compound	symmetry	theory	remark	result
Al4TeSe2S	P3m1, No. 156	PBE+D3(BJ)	-	conventional cell volume 201.5 Å³; number of atoms in the cell 8
Ba4ZrO6	R-3c, No. 167	r2SCAN meta-GGA	-	conventional cell volume (hexagonal axes) 1214 Å³; number of formula units Z 6
SmAuAs2	Pnma, No. 62	r2SCAN meta-GGA	-	conventional cell volume (Z = 4) 342.1 Å³
Sr2Au2Sn	C2/m, No. 12	DFT (PBEsol)	-	conventional cell volume (10 atoms) 265.2 Å³
BTeO3F	R3, No. 146	r2SCAN+rVV10	-	conventional cell volume (hexagonal axes) 235.1 Å³; number of formula units Z 3
SrMg2Ti2O7	Imm2	rigid-ion Morse (force field)	doubtful	conventional cell volume (24 atoms) 268.8 Å³
LiPdGaO4	Imma, No. 74	r2SCAN meta-GGA	-	conventional cell volume 294.8 Å³; number of formula units Z 4; volume per atom 10.53 Å³
TaW2Pd	P42/mmc, No. 131	r2SCAN meta-GGA	-	conventional cell volume (8 atoms) 128.7 Å³; volume per atom 16.09 Å³